First-principles data

## AgHgNiF6 (C2/c)
r2SCAN+U results
electrons per atom (filled shells, Ag 4d): 9.3
band centre from the valence band top (filled shells, Ag 4d): -2.11 eV
electrons per atom (filled shells, Hg 5d): 9.9
band centre from the valence band top (filled shells, Hg 5d): -4.31 eV
electrons per atom (filled shells, Ni 3d): 8.1
band centre from the valence band top (filled shells, Ni 3d): -1.89 eV